{"compound": "MnCo5Ga6", "space_group": "Immm", "method": "r2SCAN meta-GGA", "calculated energy gap [eV]": 0.00}